[r²SCAN+rVV10] ordered Ga₀.₂Al₀.₈Sb in R3m, no. 160, (112̄3) surface: surface energy = 0.84 J/m2
[DFT-r2SCAN] Sr₃Nb₄O₁₂ in Im3̄, no. 204, (100) surface: surface energy = 1.14 J/m2
[DFT-r2SCAN] Tm3AlO6 in R-3, (21-34) surface: surface energy = 1.49 J/m2
[DFT-r2SCAN] MgCuAl₂ in Cmcm, no. 63, (100) surface, outermost layer MgCuAl₂, subsurface MgCuAl₂: surface energy = 1.34 J/m2
[DFT-r2SCAN] CaFeSi2O6 in C2/c, (001) surface (remark: perhaps lowered by a distortion): surface energy = 1.15 J/m2
[DFT-r2SCAN] IrPd₈Au₃Sb₁₂ in P3̄1m, no. 162, (21̄1̄2) surface: surface energy = 0.61 J/m2
[DFT-r2SCAN] L21 Ni₂MnIn, (110) surface: surface energy = 1.43 J/m2
[r²SCAN+rVV10] Ag₂CdSnTe₂Se₂ in Fmm2, no. 42, (001) surface: surface energy = 0.33 J/m2
[r²SCAN+rVV10] NaBi₃O₄Cl₂ in Amm2, no. 38, (113) surface: surface energy = 0.65 J/m2
[DFT-r2SCAN] PtHg2 in P4/mmm, (100) surface, another cut: surface energy = 0.66 J/m2
[DFT-r2SCAN] VFe in Pm-3m, (210) surface: surface energy = 2.71 J/m2
[DFT-r2SCAN] Tl₂ZnSnSe₄ in I4̄2m, no. 121, (110) surface (remark: may be polar): surface energy = 0.53 J/m2
[DFT-r2SCAN] Ca₂SnGe₂ in P4/mbm, no. 127, (110) surface, outermost layer half a plane of Sn, subsurface Ca: surface energy = 0.65 J/m2
[DFT-r2SCAN] Ta₃Pd₂ in I4/mmm, no. 139, (103) surface, outermost layer half a plane of Ta, subsurface Ta and Pd: surface energy = 2.62 J/m2
[DFT-r2SCAN] InGaTe in Imma, no. 74, (001) surface: surface energy = 0.17 J/m2
[DFT-PBEsol] Sc4GaAlN2 in P-6m2, (11-20) surface, 8.0 Å film: surface energy = 1.61 J/m2